Calculated properties

compound, symmetry, theory, result
tetragonal Zn4AgInLa6, I4/mmm, r2SCAN meta-GGA, unit cell volume (24 atoms) 658.9 Å³
Nb3V5O20, P1, r2SCAN+U, unit cell volume 393.7 Å³; number of atoms in the cell 28